First-principles data

With r²SCAN, we obtain for hexagonal MgTi4InC2 (space group P-6m2) an average Bader volume of Mg of 12.3 Å³, an average Bader volume of Ti of 13.7 Å³, an average Bader volume of In of 25.6 Å³ and an average Bader volume of C of 14.5 Å³.
Calculations on tetragonal AgAu4Zn15 (space group P4/mmm) with r²SCAN yield an average Bader volume of Ag of 17.7 Å³, an average Bader volume of Au of 20.8 Å³ and an average Bader volume of Zn of 13.0 Å³.
Calculations on CsHgRhCl6 (space group P312) with r2SCAN+rVV10 yield an average Bader volume of Cs of 38.6 Å³, an average Bader volume of Hg of 20.4 Å³, an average Bader volume of Rh of 13.1 Å³ and an average Bader volume of Cl of 29.9 Å³.
With r2SCAN+rVV10, we obtain for tetragonal CsRb2Ca2Cl7 (space group I4/mmm) an average Bader volume of Cs of 38.4 Å³, an average Bader volume of Rb of 30.2 Å³, an average Bader volume of Ca of 12.4 Å³ and an average Bader volume of Cl of 35.4 Å³.
With r2SCAN+U+rVV10, we obtain for monoclinic Tl2NiCl2F2 (space group C2/m) an average Bader volume of Tl of 28.3 Å³, an average Bader volume of Ni of 9.7 Å³, an average Bader volume of Cl of 26.9 Å³ and an average Bader volume of F of 12.9 Å³.
With r2SCAN+U+rVV10, we obtain for cubic Fr2AgMoCl6 (space group Fm-3m) an average Bader volume of Fr of 39.0 Å³, an average Bader volume of Ag of 18.6 Å³, an average Bader volume of Mo of 14.1 Å³ and an average Bader volume of Cl of 28.3 Å³.
Calculations on monoclinic C14H10 (space group P21) with r2SCAN+rVV10 yield an average Bader volume of C of 11.1 Å³ and an average Bader volume of H of 6.6 Å³.
With r²SCAN, we obtain for Ni5CuGa6 (space group Cmmm) an average Bader volume of Ni of 12.1 Å³, an average Bader volume of Cu of 11.9 Å³ and an average Bader volume of Ga of 12.1 Å³.
With r²SCAN, we obtain for monoclinic Ca4RuIr2 (space group C2/m) an average Bader volume of Ca of 14.9 Å³, an average Bader volume of Ru of 31.7 Å³ and an average Bader volume of Ir of 34.5 Å³.
Calculations on K2ZnCl2F2 (space group I4/mmm) with r²SCAN yield an average Bader volume of K of 18.5 Å³, an average Bader volume of Zn of 9.4 Å³, an average Bader volume of Cl of 31.4 Å³ and an average Bader volume of F of 13.8 Å³.
Calculations on cubic TiPdSb (space group F-43m) with r²SCAN yield an average Bader volume of Ti of 12.2 Å³, an average Bader volume of Pd of 21.2 Å³ and an average Bader volume of Sb of 26.9 Å³.
Calculations on orthorhombic Bi2CuSbS5 (space group Cmc21) with r²SCAN yield an average Bader volume of Bi of 23.8 Å³, an average Bader volume of Cu of 13.8 Å³, an average Bader volume of Sb of 21.0 Å³ and an average Bader volume of S of 25.9 Å³.
Calculations on monoclinic Sr3UO2(TeO3)4 (space group C2/c) with r²SCAN yield an average Bader volume of Sr of 17.0 Å³, an average Bader volume of U of 14.9 Å³, an average Bader volume of Te of 21.6 Å³ and an average Bader volume of O of 16.7 Å³.
With r²SCAN, we obtain for monoclinic Sc2Nb2C3 (space group C2/m) an average Bader volume of Sc of 11.0 Å³, an average Bader volume of Nb of 15.2 Å³ and an average Bader volume of C of 13.9 Å³.
With r2SCAN+rVV10, we obtain for hexagonal CrV3S8 (space group P-6m2) an average Bader volume of Cr of 8.9 Å³, an average Bader volume of V of 8.7 Å³ and an average Bader volume of S of 21.5 Å³.
Calculations on orthorhombic Mg5Al2Sb6 (space group Pbam) with r2SCAN+rVV10 yield an average Bader volume of Mg of 7.4 Å³, an average Bader volume of Al of 10.1 Å³ and an average Bader volume of Sb of 46.0 Å³.
Calculations on monoclinic CoNb2O6 (space group C2/m) with r2SCAN+U yield an average Bader volume of Co of 9.0 Å³, an average Bader volume of Nb of 9.1 Å³ and an average Bader volume of O of 12.7 Å³.
Calculations on tetragonal ScCo8 (space group I4/mmm) with r²SCAN yield an average Bader volume of Sc of 9.5 Å³ and an average Bader volume of Co of 12.0 Å³.
Calculations on tetragonal V3B2 (space group P4/mbm) with r²SCAN yield an average Bader volume of V of 9.5 Å³ and an average Bader volume of B of 10.1 Å³.
With r2SCAN+rVV10, we obtain for monoclinic Ba6Bi2AsP (space group P21/c) an average Bader volume of Ba of 34.2 Å³, an average Bader volume of Bi of 70.9 Å³, an average Bader volume of As of 47.8 Å³ and an average Bader volume of P of 44.2 Å³.
Calculations on monoclinic CaCuGe3 (space group C2/m) with r²SCAN yield an average Bader volume of Ca of 13.8 Å³, an average Bader volume of Cu of 15.5 Å³ and an average Bader volume of Ge of 22.2 Å³.
With r²SCAN, we obtain for cubic InTi4S8 (space group F-43m) an average Bader volume of In of 18.5 Å³, an average Bader volume of Ti of 9.4 Å³ and an average Bader volume of S of 26.0 Å³.
Calculations on triclinic SrZnV(PO4)2 (space group P-1) with r2SCAN+U yield an average Bader volume of Sr of 17.2 Å³, an average Bader volume of Zn of 9.9 Å³, an average Bader volume of V of 10.1 Å³, an average Bader volume of P of 2.8 Å³ and an average Bader volume of O of 14.3 Å³.
With r²SCAN, we obtain for tetragonal HfTi4Cu (space group P4/mmm) an average Bader volume of Hf of 23.3 Å³ and an average Bader volume of Cu of 18.4 Å³.
Calculations on orthorhombic Si (space group Pbam) with r²SCAN yield an average Bader volume of Si of 20.9 Å³.
Calculations on orthorhombic Ni6Cu5Al (space group Immm) with r²SCAN yield an average Bader volume of Ni of 11.9 Å³, an average Bader volume of Cu of 11.1 Å³ and an average Bader volume of Al of 5.2 Å³.
Calculations on KAuI6 (space group P-1) with r2SCAN+rVV10 yield an average Bader volume of K of 23.7 Å³, an average Bader volume of Au of 25.0 Å³ and an average Bader volume of I of 45.4 Å³.
With r2SCAN+rVV10, we obtain for Rb3Ta2NCl10 (space group I4/mmm) an average Bader volume of Rb of 27.2 Å³, an average Bader volume of Ta of 10.8 Å³, an average Bader volume of N of 17.3 Å³ and an average Bader volume of Cl of 31.1 Å³.
Calculations on La2Pd2Cu15 (space group R-3m) with r²SCAN yield an average Bader volume of La of 20.2 Å³, an average Bader volume of Pd of 16.4 Å³ and an average Bader volume of Cu of 13.3 Å³.
Calculations on orthorhombic MnNiGe (space group Pnma) with r²SCAN yield an average Bader volume of Mn of 11.4 Å³, an average Bader volume of Ni of 12.4 Å³ and an average Bader volume of Ge of 15.7 Å³.
Calculations on rhombohedral Y8GaAs3Se4 (space group R-3m) with r²SCAN yield an average Bader volume of Y of 16.1 Å³, an average Bader volume of Ga of 33.6 Å³, an average Bader volume of As of 33.4 Å³ and an average Bader volume of Se of 33.0 Å³.
With r²SCAN, we obtain for NiPtAl (space group I4mm) an average Bader volume of Ni of 14.0 Å³, an average Bader volume of Pt of 19.8 Å³ and an average Bader volume of Al of 4.8 Å³.